| crystal | space group | functional | result |
|---|---|---|---|
| monoclinic Rb2CaV2O7 | No. 14 | DFT-r2SCAN | effective mass of electrons along the crystallographic b axis 18 m₀; electron effective mass at 3° from the a axis 20 m₀; electron effective mass in a direction tilted 3 degrees from the perpendicular to the ab plane 36 m₀ |
| orthorhombic BaGd2Te4 | No. 62 | r²SCAN+rVV10 | effective mass of electrons along the crystallographic b axis 0.25 m₀; electron effective mass along the c axis 0.71 m₀; electron effective mass along [100] 1.3 m₀ |
| orthorhombic barium hydrosulfide (Ba(SH)2) | No. 62 | DFT-r2SCAN | electron effective mass along [100] 0.68 m₀; electron effective mass along the c axis 0.84 m₀; effective mass of electrons along the crystallographic b axis 2.2 m₀ |
| rhombohedral Tl4HoEr3S8 | No. 166 | r²SCAN+rVV10 | electron eff. mass (ab plane) 1.1 m₀; electron effective mass along the c axis 0.68 m₀ |
| Ba2ScNpO6 | C2/m | DFT-r2SCAN | electron effective mass at 7° from the a axis 2.8 m₀; effective mass of electrons along the crystallographic b axis 4.0 m₀; electron effective mass in a direction tilted 7 degrees from the perpendicular to the ab plane 4.1 m₀ |
| CuInW2O8 | C2/c | DFT-r2SCAN | electron effective mass m* along a direction tilted 35° from the reciprocal axis a* 1.0 m₀; effective mass of electrons along the crystallographic b axis 2.1 m₀; electron effective mass me* at 35° from c 5.9 m₀ |
| CoSb(PO4)2 | P-1 | r²SCAN+U | electron effective mass at 6° from the a axis 1.2 m₀; me* at 3° from the (010) plane normal 1.9 m₀; electron effective mass in a direction tilted 6 degrees from the perpendicular to the ab plane 2.7 m₀ |
| C4H6CoN14 | P-1 | r²SCAN+rVV10 | [101]-direction electron mass 4.1 m₀ |
| monoclinic AuCrO4 | No. 11 | r²SCAN+U | effective mass of electrons along the crystallographic b axis 0.21 m₀; electron effective mass at 5° from the a axis 24 m₀ |
| rhombohedral SnP2Se3S3 | No. 146 | r²SCAN+rVV10 | electron eff. mass (ab plane) 0.27 m₀; electron effective mass along the c axis 0.92 m₀ |
| Cs3Pb2NpS6 | C2/m | r²SCAN+rVV10 | conduction-band effective mass at 6° from [10−1] 6.7 m₀; conduction-band effective mass at 12° from [101] 12 m₀; effective mass of electrons along the crystallographic b axis 14 m₀ |
| tetragonal CsCmTe4 | No. 125 | r²SCAN+rVV10 | electron eff. mass (ab plane) 0.55 m₀; electron effective mass along the c axis 4.6 m₀ |
| monoclinic Ag2Ga2TeSe3 | No. 5 | r²SCAN+rVV10 | electron effective mass m* along a direction tilted 2° from the reciprocal axis a* 0.095 m₀; effective mass of electrons along the crystallographic b axis 0.11 m₀; electron effective mass me* at 2° from c 0.11 m₀ |
| Li2TcBr6 | R-3 | r²SCAN+rVV10 | electron eff. mass (ab plane) 5.5 m₀; electron effective mass along the c axis 5.8 m₀ |
| orthorhombic Ti2O3F | No. 58 | r²SCAN+U | electron effective mass along [100] 1.2 m₀; effective mass of electrons along the crystallographic b axis 1.5 m₀; electron effective mass along the c axis 1.7 m₀ |
| tetragonal LiMgGaF6 | No. 102 | DFT-r2SCAN | electron eff. mass (ab plane) 0.64 m₀; electron effective mass along the c axis 0.60 m₀ |
| tetragonal Al2AsSe4 | No. 126 | r²SCAN+rVV10 | electron eff. mass (ab plane) 0.57 m₀; electron effective mass along the c axis 1.1 m₀ |
| rhombohedral ordered Rb0.375K0.625H | No. 166 | DFT-r2SCAN | electron eff. mass (ab plane) 0.54 m₀; electron effective mass along the c axis 0.58 m₀ |
| tetragonal HgGaAlSe4 | No. 82 | r²SCAN+rVV10 | electron eff. mass (ab plane) 0.14 m₀; electron effective mass along the c axis 0.28 m₀ |
| triclinic Li2PuSnBr8 | No. 2 | r²SCAN+rVV10 | conduction-band effective mass at 2° from [1−10] 10 m₀ |
| monoclinic C5H8O5 | No. 5 | r²SCAN+rVV10 | electron effective mass in a direction tilted 2 degrees from the perpendicular to the ab plane 5.0 m₀; electron effective mass at 2° from the a axis 17 m₀; effective mass of electrons along the crystallographic b axis 18 m₀ |
| cotunnite hafnium oxide | - | DFT-r2SCAN | electron effective mass along the c axis 0.63 m₀; electron effective mass along [100] 0.76 m₀; effective mass of electrons along the crystallographic b axis 2.1 m₀ |
| TlNdP2S7 | P21/c | r²SCAN+rVV10 | conduction-band effective mass at 6° from [101] 1.4 m₀; effective mass of electrons along the crystallographic b axis 3.3 m₀; conduction-band effective mass at 9° from [10−1] 4.8 m₀ |
| RbY3F10 | P63mc | DFT-r2SCAN | electron eff. mass (ab plane) 1.2 m₀; electron effective mass along the c axis 1.3 m₀ |
| rhombohedral C8H10CuNS | No. 146 | r²SCAN+rVV10 | electron eff. mass (ab plane) 2.4 m₀; electron effective mass along the c axis 2.6 m₀ |
| orthorhombic Cu3SbSe3 | No. 62 | DFT-r2SCAN | effective mass of electrons along the crystallographic b axis 0.45 m₀; electron effective mass along the c axis 0.67 m₀; electron effective mass along [100] 1.5 m₀ |
| monoclinic potassium superoxide (KO2) | No. 15 | DFT-r2SCAN | effective mass of electrons along the crystallographic b axis 9.3 m₀ |
| triclinic TiTaSbO6 | No. 2 | DFT-r2SCAN | conduction-band effective mass at 2° from [1−10] 2.0 m₀; conduction-band effective mass at 19° from [110] 7.3 m₀; electron effective mass me* at 10° from c 14 m₀ |
| monoclinic calcium amide (Ca(NH2)2) | No. 14 | DFT-r2SCAN | electron effective mass at 4° from the a axis 0.47 m₀; effective mass of electrons in the plane perpendicular to that direction 0.49 m₀ |
| trigonal AgUI6 | No. 162 | r²SCAN+rVV10 | electron eff. mass (ab plane) 4.1 m₀; electron effective mass along the c axis 3.0 m₀ |
| monoclinic CePmCl5 | No. 11 | r²SCAN+U | effective mass of electrons along the crystallographic b axis 6.7 m₀ |
| monoclinic KHg(SCN)3 | No. 11 | DFT-r2SCAN | electron effective mass along [100] 0.64 m₀; effective mass of electrons along the crystallographic b axis 1.1 m₀; electron effective mass perpendicular to the ab plane 12 m₀ |